Computed values

AgBaSi in P6₃/mmc was studied in HSE, where its lowest optical phonon at the zone centre (negative if imaginary) equals 60.32 cm⁻¹.

Sc6IrSn2 in P-62m was studied in r²SCAN, where its site moments (Ir) equals 0.05 μB and its site moments (Sn) equals -0.05 μB.

ScAu2In in Fm-3m was studied in r²SCAN, where its interband ε2 (3 eV) equals 11 and its interband ε2 (5 eV) equals 8.5.

Within r2SCAN with spin–orbit coupling, conduction-band electrons in AuGaO₂ in R3̄m (remark: The undoped crystal's own electrons and holes change the coefficient by 10 μV/K or more up to 10¹⁸ per cm³ at 300 K, up to 10¹⁹ at 600 K and up to 10²⁰ at 900 K, and the second set's often at heavier doping and lower temperature too. Those values, of which some even have their sign reversed, hang on the gap, and on giving electrons and holes the same relaxation time. r2SCAN usually makes a gap too narrow. HSE06 gives these bands a gap of 0.94 eV) is found to have a highest power factor over relaxation time (with a coefficient of at least 100 microvolt per K, 900 K) of 13 ×10¹⁰ W/(m K² s).

Ag₂LaY in P4/mmm was studied in r²SCAN, where its width of hyperbolic range equals 0.00 eV and its mean interband ε2 from 800 to 2500 nm equals 27.

Within r²SCAN, HgMnO₆Te in P3̄1c is found to have a shear modulus of 36 GPa and a Young's modulus of 100 GPa.

AgAlZn₂ in R3m was studied in r²SCAN, where its shear modulus equals 24.4 GPa, its Young's modulus equals 67.4 GPa, its Poisson ratio equals 0.38, its density equals 7.11 g/cm³, its hydrostatic bulk modulus equals 94.0 GPa and its universal anisotropy index equals 3.1.

Within r2SCAN+rVV10 with HSE06 band edges, O on Bi's site in Ba2MgBiSb in Cmc21 is found to have an emission width at 300 K (hole capture at charge 0) of 0.32 eV.

ordered InP₀.₅As₀.₅ in P4̄m2 was studied in GGA-PBEsol, where its shear modulus (Hill average) equals 28.61 GPa, its Young's modulus (Hill average) equals 74.14 GPa, its elastic constant C11 equals 105.0 GPa, its elastic constant C12 equals 29.38 GPa, its elastic constant C13 equals 47.82 GPa and its elastic constant C33 equals 83.95 GPa.

Within r2SCAN with spin–orbit coupling, electrons in Ag2InGaSe4 in I-4 (remark: The undoped crystal's own electrons and holes change the coefficient by 10 μV/K or more up to 10¹⁸ per cm³ at 900 K, and the second set's often at heavier doping and lower temperature too. Those values hang on the gap, and on giving electrons and holes the same relaxation time. r2SCAN usually makes a gap too narrow. HSE06 gives these bands a gap of 1.15 eV) is found to have a Seebeck coefficient at 300 K (doping 1e+18 per cm³) of -190 μV/K and a Seebeck coefficient at 300 K (doping 1e+19 per cm³) of -63 μV/K.

Cs₃PaSr₂Te₆ in C2/m was studied in r2SCAN+rVV10, where its energy of formation equals -1.54 eV/atom.

Al₆CaNi in P4/mmm was studied in r²SCAN, where its plasma frequency equals 5.22 eV, its rms Fermi velocity equals 7.65 ×10⁵ m/s, its resistivity times mean free path equals 15.0 ×10⁻¹⁶ Ω m², its lowest plasma frequency equals 4.60 eV, its highest plasma frequency equals 5.51 eV and its resistivity times mean free path along best axis equals 14.0 ×10⁻¹⁶ Ω m².

O₃V₂ in P1̄ (at 300 K) was studied in r2SCAN+U, where its frequency below which heat is carried (50%) equals 94 cm-1 and its frequency below which heat is carried (90%) equals 253 cm-1.

The point defect S(Hg) in ordered Hg₀.₅Cd₀.₅S in Pna2₁ was studied in DD-RSH-CAM, where its transition level above valence band (+2/+1) equals 0.60 eV, its transition level below conduction band (+2/+1) equals 1.09 eV, its transition level above valence band (+1/0) equals 0.84 eV and its transition level below conduction band (+1/0) equals 0.85 eV.

Within r2SCAN+rVV10, a face-centered cubic gold(110)/cubic cadmium telluride (110) stack, fit 2 is found to have a shortest distance across of 2.69 Å and an interface dipole of 0.530 eV.

tetragonal tin dioxide (100) with a cubic magnesium sulfide (100) overlayer, fit 2 was studied in r2SCAN+rVV10 with HSE06 band edges, where its valence offset (film less substrate) equals 1.72 eV and its conduction offset (film less substrate) equals 2.70 eV.

Within GGA-PBEsol, LaO₄Ta in I4₁/a (+2.4% biaxial strain in the (001) plane) is found to have a lowest optical phonon at the zone centre (negative if imaginary) of 72.66 cm⁻¹.

Conduction-band electrons in ordered InAs₀.₂₅P₀.₇₅ in P4̄3m was studied in r2SCAN with spin–orbit coupling, where its Seebeck coefficient at 900 K (doping 1e+18 per cm³) equals -300 μV/K and its Seebeck coefficient at 900 K (doping 1e+19 per cm³) equals -138 μV/K.

Within r2SCAN with HSE06 band edges, the point defect N(O) in O₂Sr in Pnma (site 4c at 0.37 0.25 0.57, in equilibrium with the phases into which the crystal would decompose) is found to have a formation energy with Fermi level at valence band top (charge +1) of 1.96 eV, a formation energy with Fermi level at valence band top (charge 0) of 2.52 eV and a formation energy with Fermi level at valence band top (charge -1) of 5.73 eV.

Within GGA-PBEsol, N₄SiSnZn₂ in I4̄ (-2% biaxial strain in the (001) plane) is found to have a volume of 11.5 Å³/atom.

Within r²SCAN, BaAl11 in I41/amd is found to have an energy of formation of -0.07 eV/atom.

Sc8PtGa2 in C2/m was studied in r²SCAN, where its energy of formation equals -0.51 eV/atom.

Sr2GeO4 in P21/c was studied in r2SCAN shifted to the HSE06 gap, where its onset of direct absorption at 1 per μm equals 5.80 eV, its calculated onset above band gap equals 0.28 eV, its onset of direct absorption at 10 per μm equals 6.54 eV, its direct absorption at 589 nm equals 0.00 per μm and its efficiency of an ideal solar cell 0.5 μm thick by direct absorption equals 0.0 %.

MgTe₂ in Pbca (temperature: 600, bands: hse06, carriers: holes, doping: 19) was studied in r2SCAN's bands fitted to HSE06's (with spin-orbit coupling), where its band gap of the bands used, in HSE06 with spin-orbit coupling equals 1.61 eV.